First-principles data

Task: estimate the DFT-PBEsol result for cubic YbB6 (space group Pm-3m).
Answer: conventional cell volume 68.74 Å³ and number of atoms in the cell 7

Task: estimate the PBE+D3 result for tetragonal Li4AsH (space group I4_1/a).
Answer: volume of the conventional unit cell (24 atoms) 346.4 Å³

Task: estimate the PET-OMAD-S (machine-learned potential) result for monoclinic HgGa2PbCl4 (space group C2/m).
Answer: volume of the unit cell 420.6 Å³, number of atoms in the cell 16 and volume per atom 26.29 Å³

Task: estimate the DFT-PBEsol result for hexagonal Tm2HfSb6 (space group P-62m).
Answer: conventional cell volume (9 atoms) 227.1 Å³ and volume per atom 25.23 Å³

Task: estimate the DFT-r2SCAN result for tetragonal WGa (space group I4_1/amd).
Answer: cell volume V (16 atoms) 243.2 Å³ and volume per atom 15.20 Å³

Q: What does DFT-PBEsol give for CuAuIn2S4 (space group I-4)?
A: The volume of the conventional unit cell is 354.0 Å³ and the number of atoms in the cell is 16.

Task: estimate the DFT-r2SCAN result for orthorhombic Cs2PdSe2 (space group Immm).
Answer: conventional cell volume 327.7 Å³ and number of formula units Z 2

Task: estimate the DFT-r2SCAN result for orthorhombic NiB (space group Cmcm).
Answer: volume of the unit cell 63.20 Å³ and number of atoms in the cell 8